Computed values

* BaTiF6 [R-3m, rhombohedral]: DFT (PBEsol) unit cell volume (hexagonal axes, 24 atoms) 339.0 Å³
* Li2BeSiO4 [C2221, orthorhombic]: r2SCAN meta-GGA unit cell volume (32 atoms) 287.7 Å³, volume per atom 8.990 Å³
* ScAgPo2 [P-3m1]: r2SCAN+rVV10 unit cell volume (4 atoms) 112.8 Å³, volume per atom 28.20 Å³
* Zr2AsTe2 [R-3m]: r2SCAN+D4 unit cell volume (hexagonal axes, 15 atoms) 397.5 Å³
* BaPbPI [Pmm2, orthorhombic]: AM05 unit cell volume (4 atoms) 189.3 Å³
* Mg4CdSnS6 [P2/m, monoclinic]: HSE06 hybrid DFT unit cell volume 230.4 Å³, number of atoms in the cell 12, volume per atom 19.20 Å³
* W2Mo4RuCu [Pmmm, orthorhombic]: PET-OMAD-S (machine-learned potential) unit cell volume (Z = 1) 118.3 Å³
* alpha-ZrSi [Pnma]: DFT-LDA unit cell volume 135.6 Å³, number of formula units Z 4
* InSbS4 [Cmmm, orthorhombic]: DFT (PBE) unit cell volume 304.6 Å³, number of formula units Z 2, volume per atom 25.38 Å³
* Ba2SeSI2 [C2, monoclinic]: BEEF-vdW unit cell volume (Z = 2) 481.2 Å³, volume per atom 40.10 Å³
* TaPt3Se8 [P2/m, monoclinic]: PBE+D3(BJ) unit cell volume 252.1 Å³, number of formula units Z 1
* SiGe3 [P-4m2, tetragonal]: DFT (PBE) unit cell volume 91.80 Å³, number of atoms in the cell 4